We ran r2SCAN+U and HSE06 on CrHfNbO6 (P42nm) and found that its elastic constant (C11) is 285 GPa, its elastic constant (C12) is 197 GPa, its elastic constant (C13) is 156 GPa, its elastic constant (C33) is 463 GPa, its elastic constant (C44) is 109 GPa and its elastic constant (C66) is 218 GPa. We ran r2SCAN meta-GGA on Li2ZnGeSe4 (Pc) and found that its field gradient Vzz (Zn) is -0.92 ×10²¹ V/m², its field gradient's asymmetry (Zn) is 0.65, its quadrupole coupling size (Zn) is 2.72 MHz, its highest NQR line (Zn) is 0.761 MHz, its field gradient Vzz (Ge) is 0.61 ×10²¹ V/m² and its field gradient's asymmetry (Ge) is 0.63. When Lu on Ir's site in Sc3IrO6 (R-3) is calculated with the study of a defect (r2SCAN, against HSE06's band edges, with one trapped carrier's self-interaction removed), the defect's formation energy in mid-gap, under the growth that favours it is -0.33 eV and the defect's formation energy in mid-gap on its cheapest site, under the growth that favours it is -0.33 eV. When Sr2CrTaO6 (Fm-3m) (spins alternating (001) planes) is calculated with r2SCAN0, the magnetic moment is 0.0 μB per atom. When BeTe (F-43m) is measured, the band gap is 2.8 eV (zinc blende, 300 K, indirect, optical reflection). When zinc-blende beryllium telluride is calculated with G0W0 with the Wannier-Mott model (from r2SCAN) (remark: estimated for the indirect exciton, with the direct one at 5.02 eV, and with the binding by the Wannier-Mott model), the theoretical optical gap by G0W0 and the Bethe-Salpeter equation is 3.21 eV. We ran r2SCAN+U on NiAs2O4 (P42/mbc) and found that its bulk over shear modulus is 2.35, its longitudinal sound speed is 4.91 km/s, its transverse sound speed is 2.55 km/s, its mean sound speed is 2.86 km/s, its Debye temperature is 355 K and its minimum lattice thermal conductivity is 0.97 W/(m K). When triclinic Ag2Cr3NbS8 (P1, #1) is calculated with r2SCAN meta-GGA, the energy above hull is 19 meV/atom, the cohesive energy is 4.16 eV/atom and the density is 4.11 g/cm³. We ran r2SCAN+SOC on monoclinic Sr2MgSn3 (Cm, #8) and found that its density of states within about 0.2 eV of the Fermi level is 0.203 states/eV per atom. We ran r2SCAN meta-GGA on ErFe6Ga6 (Immm) and found that its mean Bader basin volume (Er) is 14.8 Å³, its mean Bader basin volume (Fe) is 12.7 Å³ and its mean Bader basin volume (Ga) is 15.4 Å³. When a dilute Pt solute in C49 TiSi2 (Cmcm) is calculated with r2SCAN meta-GGA (remark: it replaces Si; with a chemical potential of -0.05 eV for the replaced atom), the heat of solution from its element is -0.97 eV. We ran r2SCAN meta-GGA on crystalline Ti3TaC4 on amorphous Al2O3 with 4.5 O/nm² between them (remark: a learned potential made the glass; this method failed its lab check) and found that its effective work function is 3.973 eV. When Nb2MoReS8 (P3m1) is calculated with r2SCAN meta-GGA (remark: doubtful: it includes the strain energy of another functional's geometry), the formation energy is -1.0 eV per atom. We ran r2SCAN shifted to the HSE06 gap + SOC on trigonal Cs3LaU2O9 (P-3m1, #164) and found that its refractive index at long wavelengths is 2.05, its electronic permittivity is 4.20, its refractive index at 589 nm is 2.11, its birefringence at long wavelengths is 0.003, its birefringence at 589 nm is 0.004 and its Abbe number is 23. When Sb2Se3(100)/Bi2Al4O9(010) is calculated with r2SCAN+rVV10, the work of separation is 0.18 J/m², the shortest distance across is 3.14 Å and the interface dipole is 0.28 eV. We ran PBEsol+DMFT on monoclinic CoV2S6 (C2/m, #12) (using the MnV2S6 cell parameters) and found that its largest lasting moment of a d shell in the paramagnet is 0.313 μB, its largest instantaneous moment of a d shell is 1.783 μB and its mass enhancement of the quasiparticles is 1.360. When Sc6ZrS8 (Fm-3m) is calculated with r2SCAN meta-GGA, the volume is 19 Å³ per atom. We ran r2SCAN+rVV10 on monoclinic Ba2PdP2 (C2/m, #12) and found that its elastic constant (C46) is 3.5 GPa. When Bi_i in trigonal BaMg2Bi2 (P-3m1, #164) (growth conditions giving the lowest defect formation energy) is calculated with r2SCAN+rVV10 with HSE06 band edges (remark: further charges may be stable), the formation energy with Fermi level in mid gap is 2.10 eV. When orthorhombic YAuSnS3 (Pnma, #62) is calculated with r2SCAN meta-GGA, the electron mass (along a) is 0.30 m_e, the electron mass (along b) is 0.39 m_e and the electron mass (along c) is 2.8 m_e. We ran r2SCAN+rVV10 on Fdd2 Ag2O3(010) on P63/mmc WSe2(0001) and found that its work of separation is 0.579 J/m², its shortest distance across is 1.69 Å and its interface dipole is 1.54 eV. When cubic MnPtCoGe (F-43m, #216) is calculated with PBEsol+DMFT, the largest lasting moment of a d shell in the paramagnet is 3.733 μB and the largest instantaneous moment of a d shell is 3.852 μB. When F_S in orthorhombic InSbS3 (Pnma, #62) (Wyck. 4c, x/a = 0.31, y/b = 0.25, z/c = 0.21) is calculated with r2SCAN+rVV10 with HSE06 band edges (remark: further charges may be stable), the zero phonon line (hole capture at charge -1) is 1.59 eV, the relaxation energy (hole capture at charge -1) is 0.66 eV, the mean phonon energy (hole capture at charge -1) is 17 meV, the lower bound on the Huang Rhys factor (hole capture at charge -1) is 39.6, the classical barrier to nonradiative capture (hole capture at charge -1) is 0.33 eV and the emission peak if radiative (hole capture at charge -1) is 0.93 eV. In experiments on Sb (R-3m), the linear thermal expansion coefficient is 10.5 10⁻⁶/K (rhombohedral, 293 K). We ran r2SCAN+rVV10 on rhombohedral antimony and found that its mean linear thermal expansion (100 K) is 11.0 ppm/K, its mean linear thermal expansion (200 K) is 11.8 ppm/K, its mean linear thermal expansion (300 K) is 12.0 ppm/K, its mean linear thermal expansion (400 K) is 12.0 ppm/K, its mean linear thermal expansion (500 K) is 11.9 ppm/K and its mean linear thermal expansion (700 K) is 11.9 ppm/K. When the (331) surface of HgF2 (Fm-3m) (ending in F over Hg) is calculated with r2SCAN meta-GGA, the tensile surface stress averaged over directions is 1.5 N/m. When monoclinic niobium diarsenide (C2/m, #12) (ε_biax = -3% in the (100) plane) is calculated with r2SCAN meta-GGA, the lowest optical phonon at the zone centre (negative if imaginary) is 132.0 cm⁻¹. We ran r2SCAN+rVV10 on tetragonal Y5IrTe4 (I4/mmm, #139) and found that its states at the Fermi level per eV per atom of its element (Y 4d) is 0.75, its states at the Fermi level per eV per atom of its element (Ir 5d) is 0.30, its states at the Fermi level per eV per atom of its element (Te 5s) is 0.005 and its states at the Fermi level per eV per atom of its element (Te 5p) is 0.085. When orthorhombic V2WPt5 (Pbam, #55) is calculated with r2SCAN meta-GGA, the formation energy is -0.5 eV per atom. We ran r2SCAN meta-GGA on trigonal Ca4Pd2Au3 (P-3m1, #164) and found that its field gradient Vzz (Pd) is -7.21 ×10²¹ V/m², its field gradient's asymmetry (Pd) is 0.00, its quadrupole coupling size (Pd) is 115 MHz and its highest NQR line (Pd) is 34.5 MHz. We ran HSE06 hybrid DFT on palmierite-type barium phosphate (temperature: 300) and found that its lattice thermal conductivity in HSE06 at 300 K in the best direction is 1.66 W/(m K), its mean lattice thermal conductivity with one isotope of each element at 300 K by the Boltzmann equation in HSE06 is 1.44 W/(m K), its share of the heat-carrying phonons' scattering that is by four-phonon collisions at 300 K by the Boltzmann equation in HSE06 is 22.8 %, its free path beyond which half of the heat is carried at 300 K by the Boltzmann equation in HSE06 is 5.7 nm, its lattice thermal conductivity along a at 300 K by the Boltzmann equation in HSE06 is 1.32 W/(m K) and its lattice thermal conductivity along b at 300 K by the Boltzmann equation in HSE06 is 1.32 W/(m K). When the junction between Si0.5625Ge0.4375 and Si (substrate: Ge(001)) is calculated with HSE06 + SOC, the electron barrier from the first layer into the second is -0.378 eV, the hole barrier from the first layer into the second is 0.207 eV, the theoretical first layer's gap is 0.640 eV and the theoretical second layer's gap is 0.469 eV. We ran r2SCAN+rVV10 on neutral V_S in β-germanium disulfide (P21/c, #14) (lattice site 4e, (x, y, z) = (0.33, 0.24, 0.86), at the S-rich chemical potential) and found that its unrelaxed formation energy is 2.26 eV and its change of net moment is 0.0 μB. We ran DFT-LDA on orthorhombic Fe5CoPd4 (Cmmm, #65) and found that its magnetic moment is 1.7 μB per atom.